Simulation summary

Within r2SCAN with HSE06 band edges, carbon incorporated on the phosphorus sublattice in Ga₃AlP₄ [P4̄3m, cubic] (in the growth that favours it most) is found to have a formation energy with Fermi level at valence band top (charge 0) of 2.27 eV and a formation energy with Fermi level at valence band top (charge -1) of 2.35 eV.
Within r²SCAN, Mg₂ZrPt₅ [I4/mmm, tetragonal] is found to have an energy of formation of -0.97 eV per atom.
Within r²SCAN, RbAgHgTe2 [C2/m] is found to have a shortest distance between two atoms of 2.756 Å.
Within r²SCAN, SnGeO₄ [I4̄, tetragonal] is found to have a density of 3.76 g/cm³, an energy above competing phases of 260 meV/atom and a cohesive energy of 4.67 eV/atom.